Within r2SCAN+rVV10, rhombohedral Rb$_4$Ce$_3$ScS$_8$ (R$\bar{3}$m, rhombohedral) is found to have a maximum integrated spin magnetization within an atomic sphere of 0.99 Bohr magnetons.
Ca3Rh3Si2 (Pnma) was studied in r2SCAN, where its bulk resistivity times mean free path along the axis where the product is largest equals 48.1 ×10⁻¹⁶ Ω m².
Cu$_2$SnS$_3$(010) on a SrTiO$_3$(110) substrate was studied in r2SCAN+rVV10, where its work of separation per unit area equals 1.20 J/m², its minimum interfacial distance equals 2.14 Å and its potential step due to the interface dipole equals 1.12 eV.
Within r2SCAN, the monoclinic Zn$_2$MnPd$_2$O$_8$ (310) surface (C2/m, monoclinic) (O termination above O) is found to have a change in distance of the outermost O atoms from the slab midplane on relaxation of -0.05 Å.